Computed values

Calculations on a (001)-oriented surface of As2 Si1 Zn1 [P-4m2] with r2SCAN meta-GGA (remark: may be polar) yield a surface energy γ of 1.6 J/m2.
With r2SCAN+rVV10, we obtain for a (102)-oriented surface of As1 In4 P3 [I-42m] a surface energy γ of 0.8 J/m2.